Computed values

compound; space group; theory; result
Sr3Sc2O5Te; No. 123; r²SCAN shifted to the HSE06 gap; "RI (long-wavelength limit) 2.14; high-frequency relative permittivity 4.59; n at 589 nm 2.22; birefringence Δn at long wavelengths 0.022; birefringence at a wavelength of 589 nm 0.025; Abbe number Vd 19"
NaYCo2F8; Cmmm; r²SCAN+U shifted to the HSE06 gap; "RI (long-wavelength limit) 1.47; high-frequency relative permittivity 2.17; n at 589 nm 1.48; birefringence Δn at long wavelengths 0.032; birefringence at a wavelength of 589 nm 0.034; Abbe number Vd 77"
Li3AlGeO5; No. 33; r²SCAN shifted to the HSE06 gap; "RI (long-wavelength limit) 1.64; high-frequency relative permittivity 2.69; n at 589 nm 1.66; birefringence Δn at long wavelengths 0.007; birefringence at a wavelength of 589 nm 0.007; Abbe number Vd 59"
Tl3CoCl5; No. 140; r²SCAN+U+rVV10 shifted to the HSE06 gap; "RI (long-wavelength limit) 2.03; high-frequency relative permittivity 4.13; n at 589 nm 2.10; birefringence Δn at long wavelengths 0.037; birefringence at a wavelength of 589 nm 0.044; Abbe number Vd 22"
NaPdIO6; P312; r²SCAN shifted to the HSE06 gap; "RI (long-wavelength limit) 2.16; high-frequency relative permittivity 4.65; n at 589 nm 2.27; birefringence Δn at long wavelengths 0.313; birefringence at a wavelength of 589 nm 0.385; Abbe number Vd 13"
Rb3NaCe2Se6; No. 12; r²SCAN+rVV10 shifted to the HSE06 gap; "RI (long-wavelength limit) 2.37; high-frequency relative permittivity 5.61; n at 589 nm 2.99; birefringence Δn at long wavelengths 0.205; birefringence at a wavelength of 589 nm 0.655; photon energy at which the direct absorption coefficient reaches 1 μm⁻¹ 2.16 eV"
In3PO4; P63; r²SCAN shifted to the HSE06 gap; "RI (long-wavelength limit) 2.58; high-frequency relative permittivity 6.67; n at 589 nm 3.38; birefringence Δn at long wavelengths 0.434; birefringence at a wavelength of 589 nm 1.479; photon energy at which the direct absorption coefficient reaches 1 μm⁻¹ 2.21 eV"
CaCo2Mn4O12; No. 1; r²SCAN+U+rVV10 shifted to the HSE06 gap; "RI (long-wavelength limit) 2.32; high-frequency relative permittivity 5.38; n at 589 nm 2.43; birefringence Δn at long wavelengths 0.362; birefringence at a wavelength of 589 nm 0.416; Abbe number Vd 15"
KNaTlSb; No. 216; r²SCAN+rVV10 shifted to the HSE06 gap; "RI (long-wavelength limit) 3.86; high-frequency relative permittivity 14.9; n at 589 nm 3.82; photon energy at which the direct absorption coefficient reaches 1 μm⁻¹ 1.34 eV; computed absorption onset energy minus bandgap 1.01 eV; photon energy at which the direct absorption coefficient reaches 10 μm⁻¹ 1.44 eV"
PaOBr; No. 12; r²SCAN+rVV10 shifted to the HSE06 gap; "RI (long-wavelength limit) 3.49; high-frequency relative permittivity 12.2; n at 589 nm 2.76; birefringence Δn at long wavelengths 0.640; birefringence at a wavelength of 589 nm 2.319; photon energy at which the direct absorption coefficient reaches 1 μm⁻¹ 1.06 eV"
La6Ti3S14; P3; r²SCAN shifted to the HSE06 gap; "RI (long-wavelength limit) 2.79; high-frequency relative permittivity 7.77; n at 589 nm 2.59; birefringence Δn at long wavelengths 0.137; birefringence at a wavelength of 589 nm 0.175; photon energy at which the direct absorption coefficient reaches 1 μm⁻¹ 1.10 eV"
NaInPu2Cl8; P2/m; r²SCAN+rVV10 shifted to the HSE06 gap; "RI (long-wavelength limit) 1.80; high-frequency relative permittivity 3.25; n at 589 nm 1.85; birefringence Δn at long wavelengths 0.070; birefringence at a wavelength of 589 nm 0.067; photon energy at which the direct absorption coefficient reaches 1 μm⁻¹ 2.72 eV"